Nd3Si6N11 (P4bm), B on Si's site | the study of a defect (r2SCAN, against HSE06's band edges, with one trapped carrier's self-interaction removed) | ΔHf of the defect at EF = E_VBM + Eg/2 in its most favorable growth limit 1.16 eV